Computed values

tetragonal TaNi₆In (space group P4/mmm) by hybrid DFT (HSE06) -> min. optical phonon freq. at Γ (imag. as negative) 112.1 cm⁻¹